Task: estimate the MACE-MPA-0 (machine-learned potential) result for Fe₂Mn₅ (#71).
Answer: unit cell volume 153.4 Å³ and number of formula units Z 2

Task: estimate the r²SCAN+rVV10 result for C₇H₁₂Li₂O₁₁S (#2).
Answer: unit cell volume 576.8 Å³ and number of atoms in the cell 66

Task: estimate the PBEsol result for FeO₃Y (#74) (remark: doubtful).
Answer: unit-cell volume 210.2 Å³ and number of formula units Z 4

Task: estimate the PET-OMat-S+D3(BJ) (machine-learned potential) result for GeSb₄Se₈Sn (#8).
Answer: cell volume 732.5 Å³ and number of formula units Z 2

Q: What does PBEsol give for Sr3MoO6 (P21/c)?
A: The cell volume is 290.3 Å³, the number of atoms in the cell is 20 and the volume per atom is 14.52 Å³.

Q: What does PBE+D3(BJ) give for Fe₄SeTe₃ (#38)?
A: The unit-cell volume (16 atoms) is 314.9 Å³.

Q: What does r²SCAN+U give for Ba₂ClCo₄O₇ (#2)?
A: The volume of the conventional unit cell is 433.2 Å³, the number of atoms in the cell is 28 and the volume per atom is 15.47 Å³.

Task: estimate the SevenNet-l3i5 (machine-learned potential) result for CsF₃Tl (#225).
Answer: cell volume V (40 atoms) 927.0 Å³

Task: estimate the rigid-ion Morse (force field) result for Ca₂O₆TiZr (#99) (remark: doubtful: it relaxed to a cell whose proportions differ from the given one's by over 8%).
Answer: conventional cell volume 127.5 Å³ and number of atoms in the cell 10

Task: estimate the SevenNet-0 (machine-learned potential) result for cristobalite-type BPO4 (I-4).
Answer: unit cell volume (12 atoms) 132.4 Å³

Q: What does r²SCAN+rVV10 give for I₇Sc₃Se (#156)?
A: The volume of the conventional unit cell (Z = 1) is 387.3 Å³.

Q: What does PBE give for AgCuTi₂ (#99)?
A: The unit-cell volume is 63.30 Å³ and the number of atoms in the cell is 4.

Q: What does r2SCAN give for chalcopyrite CuGaTe2 (I-42d)?
A: The unit cell volume is 437.3 Å³ and the number of formula units Z is 4.

Task: estimate the r2SCAN result for LaO₆Ra₂Sb (#225).
Answer: unit cell volume 667.6 Å³ and number of atoms in the cell 40

Q: What does r2SCAN give for SrAlSbTe (P3m1)?
A: The unit cell volume (4 atoms) is 134.6 Å³ and the volume per atom is 33.64 Å³.

Task: estimate the MACE-MPA-0 (machine-learned potential) result for NiV₄ (#12).
Answer: conventional cell volume (Z = 2) 128.4 Å³

Q: What does r2SCAN give for CuN₃Zr₂ (#160)?
A: The unit-cell volume (hexagonal axes) is 219.1 Å³ and the number of atoms in the cell is 18.

Task: estimate the PBE result for GeO₆SiSn (#1).
Answer: cell volume V (Z = 1) 137.1 Å³

Q: What does MACE-MPA-0 (machine-learned potential) give for L10 FePt (#123)?
A: The volume of the unit cell is 28.16 Å³ and the number of formula units Z is 1.

Task: estimate the r²SCAN+rVV10 result for CrMoS₄ (#187).
Answer: cell volume V 106.0 Å³, number of formula units Z 1 and volume per atom 17.67 Å³

Task: estimate the LDA result for AlGdN₃Sc (#44).
Answer: volume of the unit cell (Z = 2) 137.0 Å³ and volume per atom 11.42 Å³

Q: What does HSE06 give for CdCsTe₃Tm (#63)?
A: The cell volume V (24 atoms) is 911.8 Å³.

Q: What does HISS give for Al₂As₂B₂NP (#1)?
A: The conventional cell volume is 111.9 Å³ and the number of atoms in the cell is 8.

Q: What does r2SCAN give for Be₅Hg₃S₇Se (#156)?
A: The volume of the conventional unit cell is 298.4 Å³ and the number of atoms in the cell is 16.

Q: What does PBEsol give for HInO₂ (#31)?
A: The unit cell volume (8 atoms) is 78.77 Å³.

Task: estimate the HISS+SOC result for Sc4Hf2AlInC2 (I4/mmm).
Answer: cell volume 360.5 Å³ and number of formula units Z 2

Q: What does PBEsol give for Sc4O4TeSe (Cmmm)?
A: The unit cell volume is 303.7 Å³ and the number of atoms in the cell is 20.

Task: estimate the PET-OMAD-S+D3(BJ) (machine-learned potential) result for LuO₈V₂Y (#119).
Answer: unit-cell volume 307.0 Å³ and number of formula units Z 2

Task: estimate the SevenNet-l3i5+D3(BJ) (machine-learned potential) result for Ga4SnBi2Se (I-42m).
Answer: unit cell volume (Z = 2) 474.2 Å³ and volume per atom 29.64 Å³

Q: What does PBEsol give for Au₂InPdSb₂ (#160)?
A: The unit cell volume (hexagonal axes, 18 atoms) is 406.6 Å³.

Q: What does PBEsol give for MoO₁₂Re₂W (#99)?
A: The unit cell volume is 216.4 Å³ and the number of formula units Z is 1.

Q: What does PBE give for Fe₂Mn₂N (#65)?
A: The unit-cell volume (10 atoms) is 106.9 Å³.